{"compound": "a-Ti–Ta–B (45 at.% Ti, 23 at.% Ta and 32 at.% B)", "method": "DFT (r2SCAN)", "remark": "a learned potential made the glass; not converged", "300 K thermopower [μV K⁻¹]": -1.9}
{"compound": "glassy Ni–Al–B–N (55 at.% Ni, 14 at.% Al, 11 at.% B and 20 at.% N)", "method": "DFT (r2SCAN)", "remark": "a learned potential made the glass; not converged", "300 K thermopower [μV K⁻¹]": 4.4}